Computed values

Within DFT-r2SCAN, Rb₂NaHgF₆ [I4/mmm] is found to have a mean Bader charge (Rb) of 0.91 e, a mean Bader charge (Na) of 0.90 e, a mean Bader charge (Hg) of 1.58 e and a mean Bader charge (F) of -0.72 e. Within r2SCAN+U+rVV10, PuTiCl6 [C2/m] is found to have a mean Bader charge (Pu) of 2.05 e, a mean Bader charge (Ti) of 1.93 e and a mean Bader charge (Cl) of -0.66 e. Within DFT-r2SCAN, Ca₂(CN₂)F₂ [P3̄m1] is found to have a mean Bader charge (Ca) of 1.65 e, a mean Bader charge (C) of 1.73 e, a mean Bader charge (N) of -1.67 e and a mean Bader charge (F) of -0.85 e. Within DFT-r2SCAN, Y₃CuGa₃Sn₂ [P6̄2m] is found to have a mean Bader charge (Y) of 1.58 e, a mean Bader charge (Cu) of -0.70 e, a mean Bader charge (Ga) of -0.41 e and a mean Bader charge (Sn) of -1.40 e. Within r2SCAN+U+rVV10, Mn₃In₂F₈ [C2/m] is found to have a mean Bader charge (Mn) of 1.64 e, a mean Bader charge (In) of 0.90 e and a mean Bader charge (F) of -0.84 e. Rh6Ga5 [Immm] was studied in DFT-r2SCAN, where its mean Bader charge (Rh) equals -0.55 e and its mean Bader charge (Ga) equals 0.66 e. Within DFT-r2SCAN, Sr₂Pt₄In₃Bi [P4̄m2] is found to have a mean Bader charge (Sr) of 1.47 e, a mean Bader charge (Pt) of -1.21 e, a mean Bader charge (In) of 0.55 e and a mean Bader charge (Bi) of 0.27 e. Within r2SCAN+rVV10, CsLi₂Sb [Pmmn] is found to have a mean Bader charge (Cs) of 0.68 e, a mean Bader charge (Li) of 0.85 e and a mean Bader charge (Sb) of -2.39 e. NaHg₂O₂Cl [P6₂22] was studied in DFT-r2SCAN, where its mean Bader charge (Na) equals 0.89 e, its mean Bader charge (Hg) equals 0.93 e, its mean Bader charge (O) equals -1.02 e and its mean Bader charge (Cl) equals -0.72 e. Rb2K4Zn2O5 [C2/m] was studied in DFT-r2SCAN, where its mean Bader charge (Rb) equals 0.80 e, its mean Bader charge (K) equals 0.80 e, its mean Bader charge (Zn) equals 1.05 e and its mean Bader charge (O) equals -1.38 e. Within DFT-r2SCAN, Sc2NbSi2 [P4/mbm] is found to have a mean Bader charge (Sc) of 1.50 e, a mean Bader charge (Nb) of 0.15 e and a mean Bader charge (Si) of -1.57 e. CdSnGeAsP [P1] was studied in DFT-r2SCAN, where its mean Bader charge (Cd) equals 0.49 e, its mean Bader charge (Sn) equals 0.59 e, its mean Bader charge (Ge) equals 0.38 e, its mean Bader charge (As) equals -0.70 e and its mean Bader charge (P) equals -0.77 e. Within DFT-r2SCAN, PdAuGa3 [Immm] is found to have a mean Bader charge (Pd) of -0.76 e, a mean Bader charge (Au) of -0.75 e and a mean Bader charge (Ga) of 0.50 e. Within r2SCAN+rVV10, Ba₂AgAs₃ [Fmmm] is found to have a mean Bader charge (Ba) of 1.33 e, a mean Bader charge (Ag) of -0.29 e and a mean Bader charge (As) of -0.79 e. LaPd₂Au [R3̄m] was studied in DFT-r2SCAN, where its mean Bader charge (La) equals 1.65 e, its mean Bader charge (Pd) equals -0.52 e and its mean Bader charge (Au) equals -0.61 e. Within DFT-r2SCAN, SrAs₂P [C2/m] is found to have a mean Bader charge (Sr) of 1.45 e, a mean Bader charge (As) of -0.58 e and a mean Bader charge (P) of -0.29 e. Within DFT-r2SCAN, CaLa₂Y₂ [R3̄m] is found to have a mean Bader charge (Ca) of 0.76 e, a mean Bader charge (La) of -0.49 e and a mean Bader charge (Y) of 0.13 e. CaYPt4 [F-43m] was studied in DFT-r2SCAN, where its mean Bader charge (Ca) equals 1.39 e, its mean Bader charge (Y) equals 1.80 e and its mean Bader charge (Pt) equals -0.80 e. Within DFT-r2SCAN, V₉GaGe₂ [Pmmm] is found to have a mean Bader charge (V) of 0.45 e, a mean Bader charge (Ga) of -1.18 e and a mean Bader charge (Ge) of -1.42 e. CuFeIrS₄ [Imma] was studied in DFT-r2SCAN, where its mean Bader charge (Cu) equals 0.59 e, its mean Bader charge (Fe) equals 1.07 e, its mean Bader charge (Ir) equals 0.64 e and its mean Bader charge (S) equals -0.58 e. Within DFT-r2SCAN, CrPtB [Cmcm] is found to have a mean Bader charge (Cr) of 1.09 e, a mean Bader charge (Pt) of -0.61 e and a mean Bader charge (B) of -0.48 e. YFeSn₃ [Amm2] was studied in DFT-r2SCAN, where its mean Bader charge (Y) equals 1.59 e, its mean Bader charge (Fe) equals -0.20 e and its mean Bader charge (Sn) equals -0.46 e. LaTmS₃ [Pnma] was studied in DFT-r2SCAN, where its mean Bader charge (La) equals 1.94 e, its mean Bader charge (Tm) equals 1.98 e and its mean Bader charge (S) equals -1.31 e. LaTaS₄ [I4₁/amd] was studied in r2SCAN+rVV10, where its mean Bader charge (La) equals 1.98 e, its mean Bader charge (Ta) equals 2.11 e and its mean Bader charge (S) equals -1.02 e. Within r2SCAN+U, KCo(SO4)2 [P-1] is found to have a mean Bader charge (K) of 0.91 e, a mean Bader charge (Co) of 1.89 e, a mean Bader charge (S) of 4.10 e and a mean Bader charge (O) of -1.37 e. Within DFT-r2SCAN, Y5RhPt2 [Pbam] is found to have a mean Bader charge (Y) of 1.54 e, a mean Bader charge (Rh) of -2.68 e and a mean Bader charge (Pt) of -2.52 e. Y₃Ni₅Si [Imma] was studied in DFT-r2SCAN, where its mean Bader charge (Y) equals 1.58 e, its mean Bader charge (Ni) equals -0.93 e and its mean Bader charge (Si) equals -0.10 e. Within DFT-r2SCAN, CaAg(CO₃)₂ [C2/c] is found to have a mean Bader charge (Ag) of 1.07 e, a mean Bader charge (Ca) of 1.67 e, a mean Bader charge (C) of 2.38 e and a mean Bader charge (O) of -1.25 e. Within DFT-r2SCAN, Ta₄SiSe₈ [F4̄3m] is found to have a mean Bader charge (Ta) of 1.45 e, a mean Bader charge (Si) of 1.51 e and a mean Bader charge (Se) of -0.91 e. C₈H₈S₄ [P2₁/c] was studied in r2SCAN+rVV10, where its mean Bader charge (C) equals -0.17 e, its mean Bader charge (H) equals 0.03 e and its mean Bader charge (S) equals 0.29 e. SrAg2InGa [Imm2] was studied in DFT-r2SCAN, where its mean Bader charge (Sr) equals 1.42 e, its mean Bader charge (Ag) equals -0.52 e, its mean Bader charge (In) equals -0.05 e and its mean Bader charge (Ga) equals -0.32 e. Within DFT-r2SCAN, Sc₅CrRu₆ [Immm] is found to have a mean Bader charge (Sc) of 1.48 e, a mean Bader charge (Cr) of 0.72 e and a mean Bader charge (Ru) of -1.35 e.